{"compound": "MgMnV5O12", "space_group": "P1, #1", "method": "hybrid DFT (HSE06)", "size of the largest magnetic moment inside any manganese atomic sphere [μ_B]": 4.13, "size of the largest magnetic moment inside any vanadium atomic sphere [μ_B]": 1.44}
{"compound": "La2YScS6", "space_group": "P21/c", "method": "DFT (r2SCAN)", "average Bader volume per La atom [Å^3]": 21.3, "average Bader volume per Y atom [Å^3]": 14.0, "average Bader volume per Sc atom [Å^3]": 10.0, "average Bader volume per S atom [Å^3]": 29.1}
{"compound": "Sr2AlGeP", "space_group": "P2_1/m, #11", "system": "Va(Sr), 2e (0.18, 0.25, 0.4)", "method": "hybrid DFT (HSE06)", "transition level ε(-2/0) measured from the VBM [eV]": 0.28, "transition level ε(-2/0) measured down from the CBM [eV]": 0.41}
{"compound": "Ba2Rh3", "space_group": "P-3m1, #164", "method": "DFT-PBEsol", "crystal density [g/cm³]": 6.28, "ΔE vs. competing phases [meV atom⁻¹]": 22, "DOS(EF) [per eV per atom]": 1.28}
{"compound": "HfO0.256S1.744", "space_group": "P-3m1, #164", "system": "configurationally random alloy", "method": "hybrid DFT (HSE06)", "theoretical band gap including spin-orbit coupling [eV]": 2.14, "lowest direct bandgap Eg^dir at the computed k-points [eV]": 3.11, "theoretical bandgap bowing coefficient b [eV]": 2.96}
{"compound": "non-crystalline Zn37.5Ga6.2In3.8O52.5", "method": "r2SCAN+rVV10", "remark": "a learned potential made the glass", "specific heat capacity in the harmonic approximation at 500 K [kJ/(kg K)]": 0.548, "specific heat capacity in the harmonic approximation at 600 K [kJ/(kg K)]": 0.562}
{"compound": "La2RhIrGe2", "space_group": "Pmc2_1, #26", "method": "DFT (r2SCAN)", "elastic tensor component C44 [GPa]": 28.1, "elastic tensor component C55 [GPa]": 41.6, "elastic tensor component C66 [GPa]": 46.3}
{"compound": "EuCl3·6H2O", "space_group": "P2/c, #13", "method": "r2SCAN+rVV10", "average Bader volume per Eu atom [Å^3]": 15.0, "average Bader volume per O atom [Å^3]": 17.3, "average Bader volume per H atom [Å^3]": 2.1, "average Bader volume per Cl atom [Å^3]": 32.7}
{"compound": "Sr2IrPdN", "space_group": "P4/mmm, #123", "method": "DFT (r2SCAN)", "electronic density of states N(EF) with SO coupling [per eV per atom]": 0.31}
{"compound": "BaRh6Bi4", "space_group": "P-6m2", "method": "DFT (r2SCAN)", "spectral reflectance R(λ) at 450 nm [%]": 50, "spectral reflectance R(λ) at 550 nm [%]": 54, "spectral reflectance R(λ) at 633 nm [%]": 55, "spectral reflectance R(λ) at 650 nm [%]": 55}
{"compound": "Pt2Al3", "space_group": "I4/mmm, #139", "system": "in the Ru2Al3 lattice", "method": "PBEsol+SOC", "average DOS within approximately ±0.2 eV of the Fermi level [states/eV per atom]": 0.231}
{"compound": "Zr2VTe4", "space_group": "C2/m, #12", "method": "r2SCAN+rVV10", "max. atomic-sphere spin moment ms [μ_B]": 2.31}
{"compound": "LaMnSbO6", "space_group": "P312, #149", "system": "external pressure of 6 GPa", "method": "hybrid DFT (HSE06)", "remark": "doubtful", "electron effective mass m* [m_e]": 1.85}
{"compound": "RhBr2Cl", "space_group": "Fddd, #70", "method": "r2SCAN+rVV10", "energy above the hull (EAH) [meV atom⁻¹]": 0.0, "cohesive energy (E_coh) [eV/atom]": 3.21, "crystal density [g/cm³]": 5.04}
{"compound": "(100)-oriented TiW3 surface", "space_group": "Fm-3m, #225", "system": "top layer 2 W, then TiW and, on the other side, top layer TiW, then 2 W", "method": "DFT (r2SCAN)", "average surface formation energy [J/m²]": 3.73, "mean tensile surface stress τ (in-plane average) [N/m]": 1.5}
{"compound": "In2Au4SbAs", "space_group": "I4/mmm, #139", "method": "PET-OMat-S (machine-learned potential)", "enthalpy of formation [eV/atom]": -0.05}
{"compound": "K2NiF4-type Rb2ZnF4", "space_group": "I4/mmm", "method": "hybrid DFT (HSE06)", "lowest Γ-point phonon frequency excluding acoustic modes (imaginary reported as negative) [cm-1]": 74.99}
{"compound": "NiSn(BO3)2", "space_group": "R-3, #148", "method": "r2SCAN+U", "zz component of the B electric-field-gradient tensor in its principal axis system [×10²¹ V/m²]": 2.79, "EFG asymmetry parameter η at the B site": 0.00, "B quadrupolar coupling constant CQ (absolute value) [MHz]": 2.74, "highest ν_NQR(B) [MHz]": 1.37, "zz component of the O electric-field-gradient tensor in its principal axis system [×10²¹ V/m²]": -8.92, "EFG asymmetry parameter η at the O site": 0.48}
{"compound": "Cu2ZnSiTe2S2", "space_group": "C2, #5", "method": "DFT (r2SCAN)", "copper phonon band centre [cm-1]": 119, "zinc phonon band centre [cm-1]": 134, "silicon phonon band centre [cm-1]": 338, "tellurium phonon band centre [cm-1]": 123, "sulfur phonon band centre [cm-1]": 267}
{"compound": "Ba3Mg2Cu2Bi4", "space_group": "P-3m1, #164", "method": "r2SCAN+D3(BJ)", "theoretical min. direct gap [eV]": 0.152}
{"compound": "Li4TiO4", "space_group": "Cmcm", "method": "DFT (r2SCAN)", "closest Ti–O contact distance [Å]": 1.83, "closest Li–O contact distance [Å]": 1.91}
{"compound": "WAlGe", "space_group": "P3212", "system": "slab: large", "method": "RPBE", "RPBE ΔE_ads(*H) [eV]": -0.39}
{"compound": "SrNb", "space_group": "P4/nmm, #129", "method": "DFT (r2SCAN)", "enthalpy of formation [eV/atom]": 0.05}
{"compound": "Cu2Cr3TiS8", "space_group": "R-3m, #166", "method": "DFT (r2SCAN)", "average on-site harmonic force constant for copper [N/m]": 96, "average on-site harmonic force constant for chromium [N/m]": 167, "average on-site harmonic force constant for titanium [N/m]": 111, "average on-site harmonic force constant for sulfur [N/m]": 151}